Crystal & Space group & System & Method & Remark & Result \\
\hline
Ca₂Sn(101) [Pnma] on top of CaWO₄(101) [I4₁/a] & - & - & r²SCAN+rVV10 & - & work of separation 1.28 J/m²; shortest distance across 2.25 Å; interface dipole 1.24 eV \\
Sr3P3N7 & P2/c & at 600 K & r²SCAN & - & lattice thermal conductivity (a) 2.9 W/(m K); lattice thermal conductivity (b) 1.5 W/(m K); lattice thermal conductivity (c) 3.9 W/(m K) \\
Ba4 O18 Sb3 Sr2 Y3 & P1 & - & r²SCAN shifted to the HSE06 gap & - & refractive index at long wavelengths 1.91; electronic permittivity 3.65; refractive index at 589 nm 1.94; birefringence at long wavelengths 0.010; birefringence at 589 nm 0.010; Abbe number 47 \\
CdSe6Br2 & C2/m & - & HSE & - & theoretical least direct gap 2.24 eV; theoretical band gap with spin-orbit coupling 2.08 eV \\
Gd1 O6 Pb2 Ta1 & C2/m & - & r²SCAN shifted to the HSE06 gap & - & onset of direct absorption at 1 per μm 3.28 eV; theoretical onset above band gap 0.31 eV; onset of direct absorption at 10 per μm 4.37 eV; direct absorption at 589 nm 0.00 per μm; efficiency of an ideal solar cell 0.5 μm thick by direct absorption 2.0 % \\
NiAs-type ZrTe & P63/mmc & - & GGA-PBEsol & - & density of states within about 0.2 eV of the Fermi level 0.358 states/eV per atom \\
BaAl4O7 & Pnma & K on Ba's site, in the growth that favours it most & r²SCAN with HSE06 band edges & further charges may be stable & formation energy with Fermi level at valence band top (charge 0) 1.54 eV; formation energy with Fermi level at valence band top (charge -1) 3.13 eV \\
Cu1 Hf1 S4 Ti1 & Imma & - & r²SCAN & - & bulk modulus 90 GPa \\
As2 Si1 Te4 & R-3m & - & r²SCAN+rVV10 & - & electrons per atom (filled shells, Te 5s) 1.8; band centre from the Fermi level (filled shells, Te 5s) -11.75 eV; electrons per atom (filled shells, Te 5p) 4.1; band centre from the Fermi level (filled shells, Te 5p) -3.47 eV \\
Ba2 Ca3 Sb4 & P2₁/c & - & r²SCAN+rVV10 and r²SCAN & - & mean longitudinal polar phonon 18 meV \\
Mn2 Ni1 O6 Tl2 & R-3 & - & r²SCAN+U+rVV10 & - & Curie temperature 21 K; mean field temperature 112 K; Curie Weiss temperature -23 K; magnon bandwidth 30 meV \\
Th2Ni17-type Y₂Fe₁₇ & - & - & r²SCAN & - & theoretical band gap 0.00 eV \\
Ge1 Ni1 Ta1 & P4/nmm & - & r²SCAN & - & sizes of spin moments (with spin-orbit coupling, Ni) 0.40 μB \\
Li1 Sr2 Zn1 & Amm2 & - & r²SCAN & - & energy of formation -0.08 eV per atom \\
stannite Cu₂ZnSiTe₄ & I-42m & As replacing Zn, 1 in every 4 substituted & HSE & doubtful & net spin moment of the cell 0.498 μB; largest spin moment on one atom 0.096 μB \\
N5 Np1 Th2 & C2/c & - & r²SCAN & - & field gradient Vzz (Th) 44.2 ×10²¹ V/m²; field gradient's asymmetry (Th) 0.52; quadrupole coupling size (Th) 3327 MHz; highest NQR line (Th) 953 MHz \\
Ag1 O6 Ru1 Ta1 & P312 & - & r²SCAN & - & sizes of spin moments (with spin-orbit coupling, Ag) 0.21 μB; sizes of spin moments (with spin-orbit coupling, Ru) 1.30 μB; net spin moment (with spin-orbit coupling) 2.00 μB per formula unit \\
As3 B2 In4 P3 & P3m1 & - & r²SCAN & - & bulk modulus 72 GPa \\
Cd2 Na3 Np1 S6 & C2/m & - & HSE & - & theoretical least direct gap 1.61 eV \\
KLiBeF4 & P63 & holes & HSE06 with spin–orbit coupling & The holes are so heavy that they may hop rather than move in bands, which the calculation assumes & Seebeck coefficient at 300 K (doping 1e+18 per cm³) 824 μV/K; Seebeck coefficient at 300 K (doping 1e+19 per cm³) 625 μV/K; Seebeck coefficient at 300 K (doping 1e+20 per cm³) 427 μV/K; Seebeck coefficient at 300 K (doping 1e+21 per cm³) 229 μV/K \\
B6 Cd1 O18 Sn1 Sr6 & R-3 & for T = 600 K & r²SCAN & - & median free path (heat carriers) 11 nm; median speed (heat carriers) 2.9 km/s; median lifetime (heat carriers) 2.7 ps \\
Na2GeSe3 & P21/c & - & r²SCAN+rVV10 & - & electrons per atom (filled shells, Ge 4s) 1.3; band centre from the valence band top (filled shells, Ge 4s) -9.31 eV; electrons per atom (filled shells, Ge 4p) 2.3; electrons per atom (filled shells, Se 4p) 4.7; band centre from the valence band top (filled shells, Se 4p) -1.70 eV \\
Ga1 Ni5 Sb1 & P4/mmm & - & r²SCAN & - & states at Fermi level with spin-orbit coupling 0.35 per eV per atom \\
NaCmF4 & P3 & - & r²SCAN shifted to the HSE06 gap & - & refractive index at 589 nm (across c) 1.55; refractive index at 589 nm (along c) 1.56 \\
macedonite (PbTiO₃) & - & F replacing O, Wyckoff 1b, (x, y, z) = (0.5, 0.5, 0.84) & HSE & further charges may be stable & zero phonon line (hole capture at charge 0) 2.35 eV; relaxation energy (hole capture at charge 0) 1.01 eV; mean phonon energy (hole capture at charge 0) 82 meV; lower bound on the Huang Rhys factor (hole capture at charge 0) 12.4; classical barrier to nonradiative capture (hole capture at charge 0) 0.44 eV; emission peak if radiative (hole capture at charge 0) 1.34 eV \\
amorphous 70.2SiO₂–23.4CaO–6.4Y₂O₃ (mol%) & - & - & r²SCAN+rVV10 & a learned potential made the glass & density 2.884 g/cm³; Young's modulus 71.616 GPa; mean coordination of the cations 4.661; mean bond length 1.940 Å; formation energy -3.182 eV/atom \\
I4/mmm In(110) on Pm-3n Cr3Si(110), fit 4 & - & - & r²SCAN+rVV10 & - & work of separation 3.07 J/m²; shortest distance across 2.64 Å; contact potential -0.139 eV \\
Bi1 Ir1 Sc1 & F-43m & - & r²SCAN & - & volume 22.3 Å³ per atom \\
K3Y3TeS8 & R-3m & - & r²SCAN+rVV10 & - & hole mass (in the ab plane) 0.82 m_e; hole mass (along c) 7.6 m_e \\
B6 Ba2 O12 Pb1 & R-3c & - & r²SCAN & - & gap slope with pressure 22.2 meV/GPa; theoretical gap slope with log volume -0.92 eV; theoretical least direct gap slope with log volume -0.43 eV; hydrostatic bulk modulus 41.5 GPa \\
KInBr3 & R3 & - & GW (G0W0@r²SCAN) & - & theoretical smallest direct gap 3.834 eV \\
Pr1 Te2 Tl1 & R-3m & - & r²SCAN with spin–orbit coupling & The undoped crystal's own electrons and holes change the coefficient by 10 μV/K or more up to 10¹⁸ per cm³ at 900 K, and the second set's often at heavier doping and lower temperature too. Those values hang on the gap, and on giving electrons and holes the same relaxation time. r2SCAN usually makes a gap too narrow. In the DFT code and without spin-orbit coupling, HSE06 gives these bands a gap of 0.95 eV & undoped conductivity over relaxation time (a, 600 K) 0.012 ×10¹⁸ per Ω m s; undoped conductivity over relaxation time (a, 900 K) 0.18 ×10¹⁸ per Ω m s; undoped conductivity over relaxation time (c, 600 K) 0.0084 ×10¹⁸ per Ω m s; undoped conductivity over relaxation time (c, 900 K) 0.12 ×10¹⁸ per Ω m s \\